DFT-r2SCAN run on ytterbium copper antimonide (YbCuSb) (P6_3/mmc) finished: principal component of the electric field gradient at the copper site = 5.51 ×10²¹ V/m², η of the EFG at Cu = 0.00, Cu quadrupolar coupling magnitude = 29.3 MHz, highest pure quadrupole resonance frequency of copper = 14.7 MHz, principal component of the electric field gradient at the antimony site = -7.35 ×10²¹ V/m², η of the EFG at Sb = 0.00
DFT-r2SCAN run on NbCoPd (Cmcm) finished: principal component of the electric field gradient at the niobium site = -0.36 ×10²¹ V/m², η of the EFG at Nb = 0.92, Nb quadrupolar coupling magnitude = 2.81 MHz, highest pure quadrupole resonance frequency of niobium = 0.435 MHz, principal component of the electric field gradient at the cobalt site = -2.97 ×10²¹ V/m², η of the EFG at Co = 0.59
DFT-r2SCAN run on intermetallic SrMgZn (P4/nmm) finished: principal component of the electric field gradient at the strontium site = 1.97 ×10²¹ V/m², η of the EFG at Sr = 0.00, Sr quadrupolar coupling magnitude = 14.5 MHz, highest pure quadrupole resonance frequency of strontium = 2.42 MHz, principal component of the electric field gradient at the magnesium site = -0.10 ×10²¹ V/m², η of the EFG at Mg = 0.00
DFT-r2SCAN run on intermetallic NaEuGa4 (P-6m2) finished: principal component of the electric field gradient at the sodium site = 0.11 ×10²¹ V/m², η of the EFG at Na = 0.03, Na quadrupolar coupling magnitude = 0.267 MHz, highest pure quadrupole resonance frequency of sodium = 0.134 MHz, principal component of the electric field gradient at the europium site = 4.46 ×10²¹ V/m², η of the EFG at Eu = 0.04
r2SCAN+rVV10 run on CsCdScSe3 (P21/m) finished: principal component of the electric field gradient at the scandium site = 1.16 ×10²¹ V/m², η of the EFG at Sc = 0.78, Sc quadrupolar coupling magnitude = 6.20 MHz, highest pure quadrupole resonance frequency of scandium = 1.24 MHz
DFT-r2SCAN run on scandium uranium selenide (ScUSe3) (Cmcm) finished: principal component of the electric field gradient at the scandium site = -1.12 ×10²¹ V/m², η of the EFG at Sc = 0.12, Sc quadrupolar coupling magnitude = 5.98 MHz, highest pure quadrupole resonance frequency of scandium = 1.28 MHz
DFT-r2SCAN run on intermetallic Hf2Rh2Al (Immm) finished: principal component of the electric field gradient at the hafnium site = -6.67 ×10²¹ V/m², η of the EFG at Hf = 0.12, Hf quadrupolar coupling magnitude = 543 MHz, highest pure quadrupole resonance frequency of hafnium = 116 MHz, principal component of the electric field gradient at the rhodium site = 10.9 ×10²¹ V/m², η of the EFG at Rh = 0.65
DFT-r2SCAN run on intermetallic Ba2RhPd3Sn4 (P-4m2) finished: principal component of the electric field gradient at the barium site = -0.28 ×10²¹ V/m², η of the EFG at Ba = 0.45, Ba quadrupolar coupling magnitude = 1.58 MHz, highest pure quadrupole resonance frequency of barium = 0.817 MHz, principal component of the electric field gradient at the rhodium site = 2.04 ×10²¹ V/m², η of the EFG at Rh = 0.00
r2SCAN+rVV10 run on potassium indium tin chloride (KIn2Sn2Cl7) (Imm2) finished: principal component of the electric field gradient at the potassium site = -0.77 ×10²¹ V/m², η of the EFG at K = 0.32, K quadrupolar coupling magnitude = 1.13 MHz, highest pure quadrupole resonance frequency of potassium = 0.572 MHz, principal component of the electric field gradient at the indium site = -6.66 ×10²¹ V/m², η of the EFG at In = 0.22
r2SCAN+rVV10 run on Ag4BrCl2F (Pmn2_1) finished: principal component of the electric field gradient at the bromine site = -9.75 ×10²¹ V/m², η of the EFG at Br = 0.13, Br quadrupolar coupling magnitude = 72.8 MHz, highest pure quadrupole resonance frequency of bromine = 36.5 MHz, principal component of the electric field gradient at the chlorine site = 6.94 ×10²¹ V/m², η of the EFG at Cl = 0.89
DFT-r2SCAN run on intermetallic NiRh4Ir5 (P4/mmm) finished: principal component of the electric field gradient at the nickel site = 2.60 ×10²¹ V/m², η of the EFG at Ni = 0.00, Ni quadrupolar coupling magnitude = 10.2 MHz, highest pure quadrupole resonance frequency of nickel = 5.10 MHz
r2SCAN+U run on Ac3Cu2MnO9 (P-3m1) finished: principal component of the electric field gradient at the copper site = -12.3 ×10²¹ V/m², η of the EFG at Cu = 0.02, Cu quadrupolar coupling magnitude = 65.4 MHz, highest pure quadrupole resonance frequency of copper = 32.7 MHz, principal component of the electric field gradient at the manganese site = -1.94 ×10²¹ V/m², η of the EFG at Mn = 0.01
DFT-r2SCAN run on intermetallic WCoNiRu (Pmmm) finished: principal component of the electric field gradient at the tungsten site = 2.02 ×10²¹ V/m², η of the EFG at W = 0.68, principal component of the electric field gradient at the cobalt site = 2.39 ×10²¹ V/m², η of the EFG at Co = 0.58, Co quadrupolar coupling magnitude = 24.3 MHz, highest pure quadrupole resonance frequency of cobalt = 5.02 MHz
DFT-r2SCAN run on nickel indium niobium selenide (NiInNbSe3) (P2_1/m) finished: principal component of the electric field gradient at the nickel site = 2.11 ×10²¹ V/m², η of the EFG at Ni = 0.28, Ni quadrupolar coupling magnitude = 8.27 MHz, highest pure quadrupole resonance frequency of nickel = 4.19 MHz, principal component of the electric field gradient at the indium site = 4.97 ×10²¹ V/m², η of the EFG at In = 0.93
DFT-r2SCAN run on Ba12SrAu6 (Im-3) finished: principal component of the electric field gradient at the barium site = -3.32 ×10²¹ V/m², η of the EFG at Ba = 0.62, Ba quadrupolar coupling magnitude = 19.0 MHz, highest pure quadrupole resonance frequency of barium = 10.1 MHz, principal component of the electric field gradient at the strontium site = 0.00 ×10²¹ V/m²
DFT-r2SCAN run on intermetallic Pt3Cu3Zn2 (Pmmm) finished: principal component of the electric field gradient at the zinc site = 2.53 ×10²¹ V/m², η of the EFG at Zn = 0.29, Zn quadrupolar coupling magnitude = 7.45 MHz, highest pure quadrupole resonance frequency of zinc = 2.20 MHz
DFT-r2SCAN run on Cu3AsSe2S2 (C2) finished: principal component of the electric field gradient at the sulfur site = 17.6 ×10²¹ V/m², η of the EFG at S = 0.12, S quadrupolar coupling magnitude = 29.5 MHz, highest pure quadrupole resonance frequency of sulfur = 14.8 MHz
DFT-r2SCAN run on CaScP (I4/mmm) finished: principal component of the electric field gradient at the calcium site = -2.24 ×10²¹ V/m², η of the EFG at Ca = 0.00, Ca quadrupolar coupling magnitude = 2.21 MHz, highest pure quadrupole resonance frequency of calcium = 0.473 MHz, principal component of the electric field gradient at the scandium site = -3.55 ×10²¹ V/m², η of the EFG at Sc = 0.56
r2SCAN+U+rVV10 run on rubidium strontium titanium chloride (RbSrTiCl6) (Cc) finished: principal component of the electric field gradient at the rubidium site = 2.37 ×10²¹ V/m², η of the EFG at Rb = 0.11, Rb quadrupolar coupling magnitude = 7.66 MHz, highest pure quadrupole resonance frequency of rubidium = 3.84 MHz, principal component of the electric field gradient at the strontium site = 2.80 ×10²¹ V/m², η of the EFG at Sr = 0.39
r2SCAN+rVV10 run on sodium scandium tin chloride (NaScSnCl6) (P-31c) finished: principal component of the electric field gradient at the sodium site = 0.177 ×10²¹ V/m², η of the EFG at Na = 0.00, Na quadrupolar coupling magnitude = 0.446 MHz, highest pure quadrupole resonance frequency of sodium = 0.223 MHz, principal component of the electric field gradient at the scandium site = 0.016 ×10²¹ V/m², η of the EFG at Sc = 0.00
DFT-r2SCAN run on lanthanum silver bismuth sulfide (La2AgBiS5) (Pnma) finished: principal component of the electric field gradient at the silver site = 9.74 ×10²¹ V/m², η of the EFG at Ag = 0.96, principal component of the electric field gradient at the bismuth site = -1.04 ×10²¹ V/m², η of the EFG at Bi = 0.23, Bi quadrupolar coupling magnitude = 10.7 MHz, highest pure quadrupole resonance frequency of bismuth = 1.77 MHz
DFT-r2SCAN run on indium gallium oxide (In3GaO6) (R-3) finished: principal component of the electric field gradient at the indium site = -5.52 ×10²¹ V/m², η of the EFG at In = 0.51, In quadrupolar coupling magnitude = 103 MHz, highest pure quadrupole resonance frequency of indium = 16.8 MHz
DFT-r2SCAN run on intermetallic La12Fe2In3 (I4/mmm) finished: principal component of the electric field gradient at the iron site = -3.81 ×10²¹ V/m², η of the EFG at Fe = 0.00
DFT-r2SCAN run on Ba2ZnTeO6 (R-3m) finished: principal component of the electric field gradient at the zinc site = 1.01 ×10²¹ V/m², η of the EFG at Zn = 0.00, Zn quadrupolar coupling magnitude = 2.99 MHz, highest pure quadrupole resonance frequency of zinc = 0.896 MHz
DFT-r2SCAN run on intermetallic PtAg2Au5 (Pbam) finished: principal component of the electric field gradient at the silver site = 1.36 ×10²¹ V/m², η of the EFG at Ag = 0.35
r2SCAN+rVV10 run on C8H24Ge2InP (P-1) finished: principal component of the electric field gradient at the indium site = -26.0 ×10²¹ V/m², η of the EFG at In = 0.85, In quadrupolar coupling magnitude = 485 MHz, highest pure quadrupole resonance frequency of indium = 75.9 MHz, principal component of the electric field gradient at the phosphorus site = -3.94 ×10²¹ V/m², η of the EFG at P = 0.90
DFT-r2SCAN run on intermetallic Mn4Co3Rh (I4/mmm) finished: principal component of the electric field gradient at the manganese site = -0.04 ×10²¹ V/m², principal component of the electric field gradient at the rhodium site = 0.68 ×10²¹ V/m², η of the EFG at Rh = 0.00
DFT-r2SCAN run on AgNbO3 (Pbcm) finished: principal component of the electric field gradient at the niobium site = 3.56 ×10²¹ V/m², η of the EFG at Nb = 0.93, Nb quadrupolar coupling magnitude = 27.6 MHz, highest pure quadrupole resonance frequency of niobium = 4.25 MHz
DFT-r2SCAN run on La4FeIn (Immm) finished: principal component of the electric field gradient at the iron site = -2.05 ×10²¹ V/m², η of the EFG at Fe = 0.91, principal component of the electric field gradient at the indium site = -3.01 ×10²¹ V/m², η of the EFG at In = 0.09, In quadrupolar coupling magnitude = 56.2 MHz, highest pure quadrupole resonance frequency of indium = 9.35 MHz
DFT-r2SCAN run on lithium silver technetium fluoride (Li2AgTcF8) (Cmmm) finished: principal component of the electric field gradient at the technetium site = -6.74 ×10²¹ V/m², η of the EFG at Tc = 0.42, Tc quadrupolar coupling magnitude = 21.0 MHz, highest pure quadrupole resonance frequency of technetium = 3.45 MHz
DFT-r2SCAN run on CoNi5Pd2 (Immm) finished: principal component of the electric field gradient at the cobalt site = -1.85 ×10²¹ V/m², η of the EFG at Co = 0.86, Co quadrupolar coupling magnitude = 18.8 MHz, highest pure quadrupole resonance frequency of cobalt = 3.71 MHz, principal component of the electric field gradient at the palladium site = 4.57 ×10²¹ V/m², η of the EFG at Pd = 0.15
DFT-r2SCAN run on K5(AsO4)F2 (Amm2) finished: principal component of the electric field gradient at the arsenic site = -0.88 ×10²¹ V/m², η of the EFG at As = 0.14, As quadrupolar coupling magnitude = 6.63 MHz, highest pure quadrupole resonance frequency of arsenic = 3.33 MHz, principal component of the electric field gradient at the fluorine site = -1.37 ×10²¹ V/m², η of the EFG at F = 0.82